DFT results

| Formula | Space group | System | Functional | Surface electron affinity [eV] |
|---|---|---|---|---|
| (31-1)-oriented Ca2Ge3O8 surface | C2/m, No. 12 | terminated by 2 O over Ge, from the bulk band edges | DFT (r2SCAN) | 3.22 |